Simulation summary

hexagonal BeRbAs (P6_3/mmc), (0001)-oriented surface; r2SCAN+rVV10 (remark: may be polar); surface formation energy 1.09 J/m^2
MgCdTe2 (R3m), (11-20) surface, 11.4 Å film; DFT (r2SCAN); surface formation energy 0.33 J/m^2
NaFeF3 (Cmcm), (110) surface, 9.0 Å film; r2SCAN+rVV10 (remark: doubtful: it includes the strain energy of another functional's geometry); surface formation energy 0.70 J/m^2
Ca3Hg2 (P4/mbm), (100) surface, 4.2 Å film; DFT (PBEsol); surface formation energy 0.75 J/m^2
hexagonal RuRa2H6 (P6_3mc), (10-10)-oriented surface; r2SCAN+rVV10; surface formation energy 0.76 J/m^2
orthorhombic CuCa2Si2 (Cmcm), (010)-oriented surface; DFT (r2SCAN); surface formation energy 0.56 J/m^2
hexagonal SnNaP (P6_3mc), (11-20)-oriented surface, 9.8 Å thick film; PET-OMat-S (machine-learned potential); surface formation energy 0.54 J/m^2
BiSbSTe2 (Pm), (010) surface, 14.7 Å film; DFT (PBEsol); surface formation energy 0.38 J/m^2